DFT results

With r2SCAN meta-GGA, we obtain for PbMg$_{3}$(CO$_{3}$)$_{4}$ (space group R32, no. 155) a volume of 10.6 Å^3/atom.

Calculations on MgCd$_{2}$Zn$_{2}$O$_{5}$ (space group R3m, no. 160) (+2% isotropic strain within the (10$\bar{1}$0) plane) with HISS yield a theoretical minimum direct band gap of 2.545 eV, a strain energy of 6.217 meV per atom and an average in-plane normal stress (+ tensile, − compressive) of 3.753 GPa.